First-principles data

crystal; space group; system; theory; remark; configurational energy (R3 ordering taken as zero) [meV per atom]
Ge1 Sb2 Se6 Si1; R-3, No. 148; R-3 site ordering, fraction of unlike pairs = 100%; LDA; doubtful: it includes the strain energy of another functional's geometry; 0.255